DFT results

* silver hexafluorotantalate (P4_2/mcm, No. 132), hole-type charge carriers: r2SCAN with spin–orbit coupling (remark: The holes are so heavy that they may hop rather than move in bands, which the calculation assumes) maximum S²σ/τ at 300 K 9.8 ×10¹⁰ W/(m K² s), maximum S²σ/τ at 600 K 7.9 ×10¹⁰ W/(m K² s), maximum S²σ/τ at 900 K 6.2 ×10¹⁰ W/(m K² s)
* ordered MgSn0.5Si0.5P2 (I-4, No. 82), mobile electrons: r2SCAN with spin–orbit coupling maximum S²σ/τ at 300 K 8.7 ×10¹⁰ W/(m K² s), maximum S²σ/τ at 600 K 31 ×10¹⁰ W/(m K² s), maximum S²σ/τ at 900 K 57 ×10¹⁰ W/(m K² s)
* PtGeSeS2 (C2/m, No. 12), mobile electrons: r2SCAN with spin–orbit coupling maximum S²σ/τ at 600 K 20 ×10¹⁰ W/(m K² s)
* strontium platinum oxide SrPtO3 (Cmcm, No. 63), mobile electrons: HSE06 with spin–orbit coupling maximum S²σ/τ at 300 K 34 ×10¹⁰ W/(m K² s), maximum S²σ/τ at 600 K 68 ×10¹⁰ W/(m K² s), maximum S²σ/τ at 900 K 84 ×10¹⁰ W/(m K² s)